At the r2SCAN level, IrSiTe [P2₁/c, monoclinic] (evaluated at temperature T = 300 K) shows a wavenumber below which modes carry 50% of the heat in a polycrystal with 100 nm grains of 85 1/cm and a wavenumber below which modes carry 90% of the heat in a polycrystal with 100 nm grains of 134 1/cm. At the r2SCAN level, TiEuO₃Cl [C2/m, monoclinic] (evaluated at temperature T = 600 K) shows a wavenumber below which modes carry 50% of the heat in a polycrystal with 100 nm grains of 70 1/cm and a wavenumber below which modes carry 90% of the heat in a polycrystal with 100 nm grains of 335 1/cm. At the r2SCAN+rVV10 level, In₂BaP₂ [P2₁/m, monoclinic] (evaluated at temperature T = 300 K) shows a wavenumber below which modes carry 50% of the heat in a polycrystal with 100 nm grains of 57 1/cm and a wavenumber below which modes carry 90% of the heat in a polycrystal with 100 nm grains of 108 1/cm. At the r2SCAN level, half-Heusler NbRuSb [F-43m] (at 300 K) shows a wavenumber below which modes carry 50% of the heat in a polycrystal with 100 nm grains of 107 1/cm and a wavenumber below which modes carry 90% of the heat in a polycrystal with 100 nm grains of 199 1/cm. According to r2SCAN+rVV10, AlMg₂AgSe₄ [I4̄2m, tetragonal] (evaluated at temperature T = 300 K) has a wavenumber below which modes carry 50% of the heat in a polycrystal with 100 nm grains of 55 1/cm and a wavenumber below which modes carry 90% of the heat in a polycrystal with 100 nm grains of 115 1/cm. At the r2SCAN level, MgMnSc4S8 [R3m] (at 300 K) shows a wavenumber below which modes carry 50% of the heat in a polycrystal with 100 nm grains of 61 1/cm and a wavenumber below which modes carry 90% of the heat in a polycrystal with 100 nm grains of 163 1/cm. At the r2SCAN level, V₃CuO₈ [P1̄, triclinic] (evaluated at temperature T = 300 K) shows a wavenumber below which modes carry 50% of the heat in a polycrystal with 100 nm grains of 84 1/cm and a wavenumber below which modes carry 90% of the heat in a polycrystal with 100 nm grains of 269 1/cm. At the r2SCAN level, ordered Mg₀.₅Zn₀.₅O [R3̄m, rhombohedral] (evaluated at temperature T = 300 K) shows a wavenumber below which modes carry 50% of the heat in a polycrystal with 100 nm grains of 170 1/cm and a wavenumber below which modes carry 90% of the heat in a polycrystal with 100 nm grains of 389 1/cm. According to r2SCAN, RhScBa₃O₆ [R3̄c, rhombohedral] (evaluated at temperature T = 300 K) has a wavenumber below which modes carry 50% of the heat in a polycrystal with 100 nm grains of 82 1/cm and a wavenumber below which modes carry 90% of the heat in a polycrystal with 100 nm grains of 277 1/cm. According to r2SCAN+rVV10, BaTeS₃ [Pnma, orthorhombic] (evaluated at temperature T = 300 K) has a wavenumber below which modes carry 50% of the heat in a polycrystal with 100 nm grains of 39 1/cm and a wavenumber below which modes carry 90% of the heat in a polycrystal with 100 nm grains of 214 1/cm. At the r2SCAN level, Ga₅P₃Se₂S [Pmm2, orthorhombic] (evaluated at temperature T = 300 K) shows a wavenumber below which modes carry 50% of the heat in a polycrystal with 100 nm grains of 72 1/cm and a wavenumber below which modes carry 90% of the heat in a polycrystal with 100 nm grains of 146 1/cm. According to r2SCAN, VLa₃PbO₈ [Cmcm, orthorhombic] (evaluated at temperature T = 300 K) has a wavenumber below which modes carry 50% of the heat in a polycrystal with 100 nm grains of 64 1/cm and a wavenumber below which modes carry 90% of the heat in a polycrystal with 100 nm grains of 356 1/cm. At the r2SCAN level, BaMo₂O₁₂P₂ [P2₁/c, monoclinic] (evaluated at temperature T = 600 K) shows a wavenumber below which modes carry 50% of the heat in a polycrystal with 100 nm grains of 65 1/cm and a wavenumber below which modes carry 90% of the heat in a polycrystal with 100 nm grains of 338 1/cm. At the r2SCAN level, CrAl₂InS₆ [C2/c, monoclinic] (evaluated at temperature T = 600 K) shows a wavenumber below which modes carry 50% of the heat in a polycrystal with 100 nm grains of 50 1/cm and a wavenumber below which modes carry 90% of the heat in a polycrystal with 100 nm grains of 215 1/cm. At the r2SCAN+rVV10 level, Cd₂Ba₂O₂TeSe [P3m1, trigonal] (evaluated at temperature T = 300 K) shows a wavenumber below which modes carry 50% of the heat in a polycrystal with 100 nm grains of 51 1/cm and a wavenumber below which modes carry 90% of the heat in a polycrystal with 100 nm grains of 124 1/cm. According to r2SCAN+U, Ni2HfGeO6 [R3] (at 300 K) has a wavenumber below which modes carry 50% of the heat in a polycrystal with 100 nm grains of 87 1/cm and a wavenumber below which modes carry 90% of the heat in a polycrystal with 100 nm grains of 215 1/cm. At the r2SCAN+rVV10 level, Ga₂BaSe₄ [Cccm, orthorhombic] (evaluated at temperature T = 300 K) shows a wavenumber below which modes carry 50% of the heat in a polycrystal with 100 nm grains of 47 1/cm and a wavenumber below which modes carry 90% of the heat in a polycrystal with 100 nm grains of 143 1/cm. According to r2SCAN, GaCd₂AgS₄ [I4̄2m, tetragonal] (evaluated at temperature T = 300 K) has a wavenumber below which modes carry 50% of the heat in a polycrystal with 100 nm grains of 35 1/cm and a wavenumber below which modes carry 90% of the heat in a polycrystal with 100 nm grains of 98 1/cm. At the r2SCAN+rVV10 level, CmHBr₂ [P6₃/mmc, hexagonal] (evaluated at temperature T = 300 K) shows a wavenumber below which modes carry 50% of the heat in a polycrystal with 100 nm grains of 60 1/cm and a wavenumber below which modes carry 90% of the heat in a polycrystal with 100 nm grains of 102 1/cm.